According to DFT-r2SCAN, SrPdP in Pmc2$_{1}$, no. 26 has a unit-cell volume (12 atoms) of 263.9 Å³ and a volume per atom of 21.99 Å³.

According to DFT-PBEsol, Cd$_{8}$O$_{2}$Se$_{5}$S in P1, no. 1 has a unit-cell volume of 388.1 Å³ and a number of formula units Z of 1.

According to DFT-PBE, TiMn$_{4}$Al$_{8}$ in I4/mmm, no. 139 has a unit-cell volume (Z = 2) of 363.0 Å³ and a volume per atom of 13.96 Å³.

At the DFT-r2SCAN level, Ti$_{5}$InBi$_{2}$ in I4/mcm, no. 140 shows a unit-cell volume (32 atoms) of 623.0 Å³ and a volume per atom of 19.47 Å³.

At the DFT-r2SCAN level, BaRhIrP$_{2}$ in I$\bar{4}$m2, no. 119 shows a unit-cell volume (Z = 2) of 198.9 Å³.

According to optB88-vdW, BaCdPF in P4/nmm, no. 129 has a unit-cell volume (Z = 2) of 185.2 Å³.

According to PET-OMAD-S (machine-learned potential), BaCaMg$_{4}$Sb$_{2}$Bi$_{2}$ in Cm, no. 8 has a unit-cell volume (20 atoms) of 613.1 Å³ and a volume per atom of 30.65 Å³.

At the DFT (LDA) level, RbLiCl2 in P4/nmm shows a unit-cell volume of 188.6 Å³ and a number of formula units Z of 2.

At the DFT-r2SCAN level, Co2Al3 in I4/mmm shows a unit-cell volume of 121.8 Å³, a number of atoms in the cell of 10 and a volume per atom of 12.18 Å³.

According to r2SCAN+rVV10, double perovskite LiSr$_{2}$ReO$_{6}$ in Fm$\bar{3}$m, no. 225 has a unit-cell volume (40 atoms) of 476.5 Å³ and a volume per atom of 11.91 Å³.

According to LAK, hcp Ho in P63/mmc has a unit-cell volume (2 atoms) of 66.72 Å³.

According to PBE+D3, BiSbSe$_{3}$ in Cm, no. 8 has a unit-cell volume of 568.8 Å³ and a number of formula units Z of 4.